Sc2CBi in R-3m was studied in r²SCAN, where its volume equals 18.9 Å³/atom.